First-principles data

## Ca₂VN₃ (C2/c, No. 15)
G₀W₀@r2SCAN results
calculated least direct gap by G0W0 with spin-orbit coupling: 3.01 eV
calculated excess of the least direct gap over the band gap by G0W0 with spin-orbit coupling: 0.08 eV